When Ta2Co6B in Fm-3m (no spin) is calculated with DFT (LDA) (remark: doubtful: differences from other cells or methods may come from unequal k-meshes, smearings or other settings), the relative energy (reference: run with ferromagnetic initial moments) is 0.00 meV per Co atom.

We ran optPBE-vdW on a two-dimensional structure of CrMnSe<sub>4</sub> in P2/m, #10 (2 layers) and found that its energy of cleavage is 0.42 J/m2.

We ran DFT-r2SCAN on Ba4YbRu3O12 in Cm (at 600 K) and found that its lattice thermal conductivity along the a axis is 1.2 W/mK, its κ<sub>L</sub>,b is 1.2 W/mK and its lattice thermal conductivity along the c axis is 1.3 W/mK.

We ran r²SCAN+U+rVV10 on RbCoBr<sub>3</sub> in P6<sub>3</sub>/mmc, #194 and found that its ΔH<sub>f</sub> is -1.22 eV per atom.

When LaY3O6 in Ia-3 is calculated with DFT-r2SCAN, the energy above the hull (EAH) is 26 meV atom⁻¹, the cohesive energy (E<sub>coh</sub>) is 7.13 eV per atom and the calculated density is 5.29 g/cc.

We ran PBEsol+DMFT on VMo2 in I4/mmm and found that its largest screened d-shell local moment in the paramagnetic phase is 0.102 Bohr magnetons, its largest instantaneous d-electron local moment is 1.816 Bohr magnetons and its QP mass enhancement is 1.153.

When Ti<sub>4</sub>ZnAlN<sub>2</sub> in P-6m2, #187 is calculated with DFT-r2SCAN, the imaginary part of the interband dielectric function at 0.5 eV is 50, the imaginary part of the interband dielectric function at 0.75 eV is 44, the imaginary part of the interband dielectric function at 1 eV is 50, the imaginary part of the interband dielectric function at 1.25 eV is 34, the imaginary part of the interband dielectric function at 1.5 eV is 22 and the imaginary part of the interband dielectric function at 2 eV is 17.

We ran r²SCAN+rVV10 on the (010) surface of C14H18O12S2Zn in P-1 (ending in H (out of H3O) over O, H, H2O (out of H3O) and H, from the bulk band edges) and found that its conduction band minimum below the vacuum level is 2.49 eV.